First-principles data

Within r²SCAN+rVV10 with HSE06 band edges, 1L-MoSSe (Se side down)/titanium ditelluride (remark: this method failed a lab check: a barrier's change between two contacts, against spectra) is found to have an n-type Schottky barrier height of 1.304 eV and a p-type Schottky barrier height of 0.643 eV.
In the lab, undoped GaSb (sphalerite, F-43m) shows a band gap of 0.7 eV. The Mn_Ga defect in zinc blende gallium(III) antimonide in F-43m, cubic (1-in-16 replacement) was studied in DD-r²SCANH, where its calculated max. energy gap near EF equals 0.340 eV and its largest local magnetic moment (spin contribution) equals 4.119 μB.
Within DFT (PBEsol), CuGa3P2Te2 in P-4m2, tetragonal is found to have a calculated energy gap of 0.3 eV.
Within r2SCAN meta-GGA, iron silicide (Fe31Si12) in P321, trigonal is found to have a DOS(EF) of 0.65 per eV per atom.
Within PET-MAD-S 1.6 (machine-learned potential), Cd2HgZnS4 in P-4m2 is found to have a lowest q = 0 optical phonon frequency ν_opt (minus sign if imaginary) of 23.41 cm^-1, a κl,avg (300 K) of 1.313 W/(m·K), a 300 K lattice thermal conductivity (LTC) transverse to the c axis of 1.630 W/(m·K), a κL,c(300 K) of 0.679 W/(m·K) and an orientation-averaged phonon thermal conductivity at room temperature for isotopically pure material of 1.339 W/(m·K).
Within r2SCAN meta-GGA, ruthenium molybdenum silicide (Ru2MoSi) in P4/mmm, tetragonal is found to have a bare intraband plasma frequency ħω_p of 6.31 eV, a lowest unscreened intraband plasma energy over electric-field directions of 4.21 eV, an αs (opaque sample) of 40 %, a daylight transmittance of a 10 nm film of 12 %, a hyperbolic spectral bandwidth Δ(ħω) of 0.00 eV and an average interband ε₂ between 800 and 2500 nm of 19.
molybdenum disulfide (0001) (P63/mmc)/barium zinc fluoride (010) (Cmc21) was studied in r²SCAN+rVV10, where its separation work equals 0.310 J/m2, its closest atomic contact across the interface equals 2.94 angstrom and its interface dipole barrier equals 0.00530 eV.
strontium copper manganese selenide (SrCuMnSe3) in Cmcm, orthorhombic was studied in r2SCAN meta-GGA, where its distance between the nearest copper and selenium atoms equals 2.41 angstrom, its distance between the nearest manganese and selenium atoms equals 2.64 angstrom and its distance between the nearest strontium and selenium atoms equals 3.15 angstrom.
Within r2SCAN meta-GGA, the Nb-W-Ir compound NbWIr2 in P4/mmm, tetragonal is found to have a heat of formation of -0.4 eV per atom.
The Ni_Te defect in In2Se4Te in I4/m, tetragonal was studied in r²SCAN+rVV10 with HSE06 band edges (remark: further charges may be stable), where its unpaired electron number in the q = 0 state equals 0.00 and its unpaired electron number in the q = -1 state equals 1.
Within r²SCAN+rVV10 with HSE06 band edges, the V_Te defect in kesterite-type Cu2GeTe4Zn (growth conditions giving the lowest defect formation energy) (remark: further charges may be stable) is found to have a formation energy with the Fermi level at midgap of 1.90 eV.
Within r2SCAN meta-GGA, francium copper titanium sulfide (FrCu3TiS4) in P21/m, monoclinic is found to have an avg. Bader charge (Fr) of 0.86 e, an avg. Bader charge (Cu) of 0.47 e, an avg. Bader charge (Ti) of 1.70 e and an avg. Bader charge (S) of -1.00 e.